{"compound": "KNaPtCuSn2", "space_group": "P21/c", "method": "r2SCAN", "conventional cell volume (24 atoms) [Å³]": 550.6, "volume per atom [Å³]": 22.94}
{"compound": "SrZnHf2O6", "space_group": "#123", "method": "MACE-MPA-0 (machine-learned potential)", "unit cell volume [Å³]": 138.6, "number of atoms in the cell": 10, "volume per atom [Å³]": 13.86}
{"compound": "LiAgPbF6", "space_group": "#149", "method": "BEEF-vdW", "cell volume V [Å³]": 138.9, "number of formula units Z": 1}
{"compound": "SrPb3Po4", "space_group": "#221", "method": "PET-MAD-S 1.6 (machine-learned potential)", "unit cell volume (Z = 1) [Å³]": 302.2}